DFT results

monoclinic InSbS (space group C2/m), point defect V_S by r2SCAN+rVV10 with HSE06 band edges => E_ZPL (hole capture, initial charge -1) 1.13 eV, E_rel (h⁺ capture at q = -1) 0.39 eV, mean energy of the phonons coupled to hole capture by a centre of charge -1 14 meV, lower bound on the HR factor for hole capture at charge -1 27.5, classical barrier for nonradiative hole capture in charge state -1 0.35 eV, free-to-bound emission peak (radiative hole capture, initial q = -1) 0.74 eV
L12 TaRh3 (space group Pm-3m), Na substituting for Ta, 1 in 8 by SevenNet-0 (machine-learned potential) => substitution energy 2.46 eV
hexagonal Zr6AuBi2 (space group P-62m) by r²SCAN => density 9.293 g/cm³, average nearest-neighbour interatomic distance 2.921 angstrom, lattice parameter a 7.909 angstrom, lattice constant c 3.834 angstrom, ⟨d⟩ from the Au site to its 6 NNs 2.751 angstrom
cubic tin monophosphide by r²SCAN => computed Eg 0.00 eV
amorphous Al0.65Hf0.19Ti0.16O1.675 by r2SCAN+rVV10 (remark: a learned potential made the glass) => harmonic cV at 500 K 0.662 J g⁻¹ K⁻¹, harmonic cV at 600 K 0.693 J g⁻¹ K⁻¹
rhombohedral Ba2CuO2Cl (space group R-3m), valence-band holes by r2SCAN + spin-orbit coupling (remark: The holes are so heavy that they may hop rather than move in bands, which the calculation assumes) => S at carrier concentration 1e+18 cm⁻³ and T = 300 K 835 μV/K, S at carrier concentration 1e+19 cm⁻³ and T = 300 K 636 μV/K, S at carrier concentration 1e+20 cm⁻³ and T = 300 K 438 μV/K, S at carrier concentration 1e+21 cm⁻³ and T = 300 K 238 μV/K
Ruddlesden-Popper Sr2CoO4, double counting: following, bands: pbesol, kelvin: 600 by PBEsol+DMFT at 600 K => magnetic-ion character at the poorer band edge in DMFT, set to 0 if gapless or if a wide band determines the gap 0.00 %
trigonal HgNi2S3 (space group P-3m1) by r²SCAN => interband imaginary permittivity ε″ at 0.5 eV 47, interband imaginary permittivity ε″ at 0.75 eV 28, interband imaginary permittivity ε″ at 1 eV 19, interband imaginary permittivity ε″ at 1.25 eV 13, interband imaginary permittivity ε″ at 1.5 eV 18, interband imaginary permittivity ε″ at 2 eV 17
monoclinic Au2SbSn (space group Pm) by PBEsol => density 12.10 g/cm³, average nearest-neighbour interatomic distance 2.807 angstrom, lattice parameter a 4.146 angstrom, unit-cell parameter b 3.887 angstrom, lattice constant c 5.608 angstrom, conventional unit-cell parameter β 105.6 °
β-gallium(III) oxide (space group C2/m), C_O–Li_Ga by r²SCAN => pairing energy (C_O^{+4} + Li_Ga^{-2} -> (C_O–Li_Ga)^{+2}, positive = bound) 4.60 eV
(10-10) hexagonal YPtSn surface (space group P-62m), 19.3-Å-thick slab by HSE06 (remark: doubtful: it includes the strain energy of another functional's geometry) => surface energy γ 1.40 J/m²
rhombohedral MgLaPd2 (space group R-3m) by r²SCAN => ρ0λ along c 32.37 10⁻¹⁶ Ω m²
triclinic SrNbWTe5 (space group P1) by r²SCAN => density 6.75 g/cm³, formation energy ΔEcp relative to the most competing phases 42 meV per atom, cohesive energy per atom 4.16 eV/atom, total density of states (TDOS) at EF 0.23 per eV per atom
tetragonal Ag2GaBS4 (space group I-4) by PBEsol => direction-averaged hole mass mh (harmonic mean) 0.761 m_0, shear modulus (VRH average) 23.22 GPa, E_Hill 63.90 GPa, elastic modulus C11 115.4 GPa, elastic modulus C12 75.51 GPa
titanite (calcium titanium silicate) (space group C2/c), at a temperature of 300 K by r²SCAN => percentage ratio of third-order to harmonic forces under classical thermal sampling 14, percent 4-phonon contribution to τ⁻¹ of heat-carrying phonons 14, wave-like tunneling share of κL in percent 23
AlP(110) contacted by TiN by r²SCAN => interfacial energy per unit area (γ_int) 2.17 J/m²
orthorhombic ZnScInS4 (space group Imma) by r²SCAN => Zn RMS displacement per axis at 0 K 0.048 angstrom, Sc RMS displacement per axis at 0 K 0.049 angstrom, In RMS displacement per axis at 0 K 0.041 angstrom, S RMS displacement per axis at 0 K 0.051 angstrom
tetragonal Co8RhPt (space group P4/m) by PBEsol => total magnetic moment per atom 1.45 μB/atom
Na2ErWO4(PO4) (space group Ibca) by r²SCAN (remark: 4f levels left out) => E above hull 23 meV per atom, density 5.02 g/cm³, heat of formation with spin-orbit effects included -2.767 eV/atom
triclinic Bi2SO5 (space group P1), at a pressure of 7.5 GPa by HSE06 => volume per atom 12.9 A^3/atom
RuPt3 (space group Pm-3m) by PBEsol (remark: doubtful) => ΔE_mix vs. Fm-3m Pt and Fm-3m Ru 32.29 meV per atom
monoclinic Ta3Nb3O10F8 (space group Cm) by r2SCAN, from the Fermi surface => average unscreened plasma frequency 2.63 eV
orthorhombic Ag3InSn2 (space group Cmcm) by r²SCAN => perceptual lightness L* 90, CIELAB a* 1, CIELAB b* (+ yellow, − blue) 2, C*ab 2
pyrochlore Ca2Ru2O7, neutral point defect V_O, Wyckoff position 8a at (0.12, 0.12, 0.12), O-rich limit by r²SCAN => formation energy E_f 1.53 eV